When Cu$_{2}$AgRh (space group Pmm2, #25) is calculated with PBEsol, the cell volume is 53.58 Å³ and the number of formula units Z is 1.

When AlGaLa$_{2}$O$_{6}$ (space group P4/mmm, #123) is calculated with PET-OMat-S (machine-learned potential), the cell volume (10 atoms) is 115.4 Å³ and the volume per atom is 11.54 Å³.

We ran PBE on NiCoHfSi$_{2}$ (space group I$\bar{4}$m2, #119) and found that its cell volume is 135.2 Å³, its number of atoms in the cell is 10 and its volume per atom is 13.52 Å³.

We ran HSE06 on roterbärite (BiPdCuSe$_{3}$) and found that its cell volume (Z = 4) is 567.1 Å³.